Simulation summary

At the PET-MAD-S 1.6 (machine-learned potential) level, As1 Br3 Ca3 (space group Pm-3m) shows a cell volume (Z = 1) of 208.0 Å³.

According to optB86b-vdW, Ta<sub>2</sub>Nb<sub>2</sub>CN (space group #156) has a cell volume of 82.18 Å³, a number of atoms in the cell of 6 and a volume per atom of 13.70 Å³.

At the r2SCAN+rVV10 level, Cs<sub>2</sub>GeO<sub>2</sub>Se (space group #2) shows a cell volume of 321.6 Å³ and a number of atoms in the cell of 12.

At the r2SCAN level, calcium zirconium selenide (CaZrSe<sub>3</sub>) (space group #12) shows a cell volume (Z = 4) of 569.2 Å³.

According to PET-MAD-S 1.6 (machine-learned potential), In4O3Te3 (space group Cm) has a cell volume (20 atoms) of 463.0 Å³.

According to r2SCAN+rVV10, Cs2GeBrF5 (space group I4mm) has a cell volume (18 atoms) of 381.6 Å³ and a volume per atom of 21.20 Å³.

According to PET-OMat-S (machine-learned potential), InAlN<sub>2</sub> (space group #156) has a cell volume of 159.2 Å³ and a number of formula units Z of 3.

At the r2SCAN level, KLiAgAs (space group #160) shows a cell volume (hexagonal axes) of 302.7 Å³ and a number of formula units Z of 3.

At the r2SCAN level, BaOsO<sub>3</sub> (space group #194) shows a cell volume of 273.8 Å³ and a number of atoms in the cell of 20.

At the MACE-MPA-0 (machine-learned potential) level, Cs<sub>2</sub>NaAsBr<sub>6</sub> (space group #225) shows a cell volume of 1437 Å³ and a number of formula units Z of 4.

According to r2SCAN, CdMgZn<sub>3</sub>S<sub>2</sub>Te<sub>3</sub> (space group #8) has a cell volume of 533.3 Å³ and a number of atoms in the cell of 20.

According to r2SCAN, Nd3Ni3Bi4 (space group I-43d) has a cell volume of 950.8 Å³ and a number of atoms in the cell of 40.